r2SCAN run on TiOF (P4/mmm, no. 123) finished: reflectivity difference ΔR between polarisations at λ = 633 nm = 83 points
r2SCAN run on La3PS2 (Immm) finished: reflectivity difference ΔR between polarisations at λ = 633 nm = 0 points, mean interband contribution to Im ε between 800 and 2500 nm = 1.6, ⟨σ_abs⟩/V over the 700–1350 nm band for a small sphere in H₂O = 31.8 μm² per μm³, ⟨σ_abs⟩/V over the 400–700 nm band for a small sphere in H₂O = 12.5 μm² per μm³